Q: What does DFT (r2SCAN) give for Pt9CuGa2 (space group P4/mmm)?
A: The density of states at the Fermi energy is 0.91 per eV per atom.

Task: estimate the DFT (r2SCAN) result for YMgCu2Ge2 (space group P-3m1).
Answer: density of states at the Fermi energy 0.33 per eV per atom

Task: estimate the DFT (r2SCAN) result for Mg3NbRh4 (space group Pmmm).
Answer: density of states at the Fermi energy 0.38 per eV per atom

Task: estimate the DFT (r2SCAN) result for Mg4Ag2Zn2Ga (space group P-1).
Answer: density of states at the Fermi energy 0.23 per eV per atom

Q: What does DFT (r2SCAN) give for Fe2VTe4 (space group C2/m)?
A: The density of states at the Fermi energy is 0.46 per eV per atom.

Q: What does DFT (r2SCAN) give for Sr2Ag6Zn3 (space group R-3c)?
A: The density of states at the Fermi energy is 0.41 per eV per atom.

Task: estimate the DFT (r2SCAN) result for Sr3Pd2P4 (space group C2/m).
Answer: density of states at the Fermi energy 0.35 per eV per atom

Q: What does DFT (r2SCAN) give for V2Co3Pt4 (space group C2/m)?
A: The density of states at the Fermi energy is 0.78 per eV per atom.